Computed values

Within DFT-HSE06, post-perovskite Al₂O₃ (at p = 1.5 GPa) is found to have a longest Al–X distance (X = first-shell neighbor) of 2.032 Å and a volume change of -0.703 %.